{"formula": "SrGa2Se2S2", "sg": "Cccm", "xc": "r2SCAN+rVV10", "avg. on-site spring constant k of Sr [N/m]": 62, "avg. on-site spring constant k of Ga [N/m]": 176, "avg. on-site spring constant k of Se [N/m]": 126, "avg. on-site spring constant k of S [N/m]": 130}
{"formula": "AlH3", "sg": "Cmcm", "xc": "r2SCAN meta-GGA", "avg. on-site spring constant k of Al [N/m]": 233, "avg. on-site spring constant k of H [N/m]": 93}
{"formula": "C14 NbCo₂", "sg": "P6₃/mmc", "xc": "r2SCAN meta-GGA", "avg. on-site spring constant k of Nb [N/m]": 118, "avg. on-site spring constant k of Co [N/m]": 146}
{"formula": "SrTi₄(AsO₄)₆", "sg": "R3̄", "xc": "r2SCAN meta-GGA", "avg. on-site spring constant k of Sr [N/m]": 96, "avg. on-site spring constant k of Ti [N/m]": 359, "avg. on-site spring constant k of As [N/m]": 774, "avg. on-site spring constant k of O [N/m]": 276}
{"formula": "Sr₂YAgSe₄", "sg": "P2/m", "xc": "r2SCAN+rVV10", "avg. on-site spring constant k of Ag [N/m]": 11, "avg. on-site spring constant k of Sr [N/m]": 84, "avg. on-site spring constant k of Y [N/m]": 103, "avg. on-site spring constant k of Se [N/m]": 81}
{"formula": "PbZr₃O₈", "sg": "I4̄2m", "xc": "r2SCAN meta-GGA", "avg. on-site spring constant k of Pb [N/m]": 357, "avg. on-site spring constant k of Zr [N/m]": 299, "avg. on-site spring constant k of O [N/m]": 201}
{"formula": "CaSnS2", "sg": "P21/m", "xc": "r2SCAN+rVV10", "avg. on-site spring constant k of Ca [N/m]": 86, "avg. on-site spring constant k of Sn [N/m]": 71, "avg. on-site spring constant k of S [N/m]": 82}
{"formula": "BaNb7O9", "sg": "P4/mmm", "xc": "r2SCAN meta-GGA", "avg. on-site spring constant k of Ba [N/m]": 84, "avg. on-site spring constant k of Nb [N/m]": 280, "avg. on-site spring constant k of O [N/m]": 193}
{"formula": "iridium trifluoride", "sg": "R3̄c", "xc": "r2SCAN meta-GGA", "avg. on-site spring constant k of Ir [N/m]": 597, "avg. on-site spring constant k of F [N/m]": 184}
{"formula": "AgAlSnSe₄", "sg": "I4̄", "xc": "r2SCAN+rVV10", "avg. on-site spring constant k of Ag [N/m]": 51, "avg. on-site spring constant k of Al [N/m]": 167, "avg. on-site spring constant k of Sn [N/m]": 194, "avg. on-site spring constant k of Se [N/m]": 124}
{"formula": "Al(IO3)3", "sg": "P63", "xc": "r2SCAN meta-GGA", "avg. on-site spring constant k of Al [N/m]": 274, "avg. on-site spring constant k of I [N/m]": 600, "avg. on-site spring constant k of O [N/m]": 239}
{"formula": "Sr₆Al₇O₁₆", "sg": "I4̄3d", "xc": "r2SCAN meta-GGA", "avg. on-site spring constant k of Sr [N/m]": 117, "avg. on-site spring constant k of Al [N/m]": 438, "avg. on-site spring constant k of O [N/m]": 240}